First-principles data

Formula & Space group & Method & Remark & Result \\
\hline
Ga$_{5}$InP$_{6}$ & P3m1 & OFR2 & doubtful: it includes the strain energy of another functional's geometry & ΔH$_{f}$ -0.4 eV/atom \\
AlLi$_{2}$F$_{5}$ & Cmcm & r²SCAN shifted to the HSE06 gap & - & long-wavelength refractive index 1.34; clamped-ion dielectric permittivity ε(∞) 1.79; refractive index at 589 nm 1.34; static electronic birefringence 0.003; optical birefringence at 589 nm 0.003; Abbe value 140 \\
SmRhZn & Pnma & r²SCAN & - & cell volume per atom 19 Å³ per atom \\
V$_{2}$P$_{4}$S$_{13}$ & P$\bar{1}$ & r²SCAN+rVV10 & - & calculated E$_{gap}$ 0.8 eV \\
RuY$_{2}$LaSr & P4/mmm & r²SCAN & - & mean net atomic charge of Sr from Bader analysis 0.97 e; mean net atomic charge of La from Bader analysis 0.70 e; mean net atomic charge of Y from Bader analysis 0.67 e; mean net atomic charge of Ru from Bader analysis -3.03 e \\
Mn$_{3}$CuCl$_{8}$ & C2/m & r²SCAN+rVV10 & - & ΔH$_{f}$ -1.4 eV/atom \\
NbTi$_{5}$ & Cmmm & r²SCAN & - & Fermi-level density of states 1.25 per eV per atom \\
Lu11Y5O24 & C2 & r²SCAN shifted to the HSE06 gap & - & direct absorption edge (α = 1 μm⁻¹) 5.58 eV; calculated excess of the optical onset over the energy gap 0.05 eV; direct absorption edge (α = 10 μm⁻¹) 6.58 eV; direct absorption coefficient at 589 nm 0.00 per μm; maximum theoretical PV efficiency for a 0.5-micrometer-thick absorber (direct absorption only) 0.0 % \\